First-principles data

Crystal; Symmetry; Method; Resistivity × MFP, worst axis [×10⁻¹⁶ Ω m²]
Al1 Ca2 Ga1; P4/mmm; r2SCAN meta-GGA; 12.9